Calculated properties

Crystal	Space group	Functional	Result
Hg₃Mg₂S₄Se	R3m, rhombohedral	GGA-PBEsol	unit cell volume (hexagonal axes) 757.9 Å³; number of formula units Z 3
Co₃Fe	Pnma, orthorhombic	r²SCAN	cell volume V (16 atoms) 177.1 Å³
Si2As2Te	Imm2	r²SCAN	unit cell volume 251.4 Å³; number of atoms in the cell 10
Na₆SbBi	P6̄m2, hexagonal	GGA-PBEsol	volume of the conventional unit cell (Z = 1) 236.9 Å³
Sn₂Au₂MgSr	P3̄m1, trigonal	HSEsol+SOC	cell volume V (6 atoms) 139.0 Å³; volume per atom 23.17 Å³
Sn₂GeSi₉	P3m1, trigonal	GFN1-xTB (tight binding)	cell volume V (Z = 1) 282.2 Å³
AsN₂F₅	Immm, orthorhombic	PET-MAD-S 1.6+D3(BJ) (machine-learned potential)	unit cell volume (16 atoms) 245.3 Å³
Sn₃SeTe₂	P3̄m1, trigonal	LDA	volume of the conventional unit cell (Z = 1) 170.4 Å³